{"compound": "KPrTe₂", "space_group": "R3̄m, rhombohedral", "method": "r2SCAN + SOC", "intrinsic charge-carrier density (n_i, 600 K) [cm^-3]": 2.9e+14, "intrinsic charge-carrier density (n_i, 900 K) [cm^-3]": 3.7e+16}